Formula  Space group  Functional  Result
C3 N1 Ti4  R-3m  PBE  unit cell volume (hexagonal axes) 240.8 Å³; number of atoms in the cell 24
C6 Hf2 Nb7  P1  r²SCAN  unit cell volume 199.8 Å³; number of atoms in the cell 15
Cu3AuN  Pm-3m  TM  unit cell volume (Z = 1) 59.07 Å³; volume per atom 11.81 Å³
Cu1 La2 O6 Ru1  C2/m  r²SCAN  unit cell volume (20 atoms) 250.0 Å³
Ag4CuCl5  R3m  r²SCAN  unit cell volume (hexagonal axes) 732.8 Å³; number of formula units Z 3
B1 In1 S3  P-1  r2SCAN+rVV10  unit cell volume (Z = 2) 194.8 Å³; volume per atom 19.48 Å³
Cr1 F8 Sc2  C2/m  PET-OMat-S (machine-learned potential)  unit cell volume 294.5 Å³; number of formula units Z 2
Ag1 Bi4 Cu1 In2  P3m1  PET-OMat-S (machine-learned potential)  unit cell volume 228.2 Å³; number of formula units Z 1